Computed values

Compound & Space group & Theory & Vibrational contribution to the entropy at 50 K [J/(mol K)] & Vibrational contribution to the entropy at 100 K [J/(mol K)] & Vibrational contribution to the entropy at 200 K [J/(mol K)] & Vibrational contribution to the entropy at 298 K [J/(mol K)] & Vibrational contribution to the entropy at 600 K [J/(mol K)] & Vibrational contribution to the entropy at 1000 K [J/(mol K)] \\
\hline
ScV₂Ga₄ & I4/mmm & r2SCAN & 14.0 & 60.2 & 148.4 & 210.7 & 327.6 & 415.8 \\
Ca(HF₂)₂ & Fddd & r2SCAN & 9.8 & 37.8 & 91.7 & 133.0 & 221.9 & 300.3 \\
C8H8K2O8Zn & C2/c & r2SCAN+rVV10 & 49 & 138 & 284 & 400 & 672 & 934 \\
Fe₃Ni₄ & Immm & r2SCAN & 9.1 & 48.3 & 132.3 & 193.9 & 310.8 & 398.3 \\
ThGeO₄ & I4₁/amd & r2SCAN & 8.4 & 33.0 & 83.4 & 124.8 & 214.2 & 286.8 \\
Sr3CaSn4O12 & Pm & r2SCAN & 26 & 108 & 286 & 434 & 742 & 986 \\
MnCoGe & P3m1 & r2SCAN & 7.2 & 28.2 & 66.3 & 93.0 & 143.4 & 181.2 \\
YCoTeO6 & P-31c & r2SCAN+U & 7.2 & 30.6 & 89.1 & 144.9 & 274.5 & 382.5 \\
Ag₂B₂SeS₃ & C2 & r2SCAN & 34.4 & 81.6 & 160.8 & 221.6 & 346.4 & 444.8 \\
RbSm(CO3)2 & C2/c & r2SCAN & 26 & 76 & 157 & 217 & 348 & 460 \\
MnInCr₄Se₈ & F-43m & r2SCAN & 49 & 161 & 349 & 476 & 713 & 889 \\
NaCu₃F₇ & C2/c & r2SCAN & 25 & 86 & 201 & 288 & 465 & 602 \\